Calculated properties

Formula, Symmetry, Method, Unscreened Drude plasma frequency ħω_p [eV], Energy of the lowest-lying plasmon [eV], −Re(ε)/Im(ε) at a wavelength of 633 nm, Opaque-surface solar absorptance α_sol [%], Visible transmittance T_vis at a film thickness of 10 nm [%], ⟨ε_2^inter⟩ (800–2500 nm)
Ba2MgZn, "Fm-3m, No. 225", r2SCAN, 4.25, 7.93, 0.16, 39, 35, 22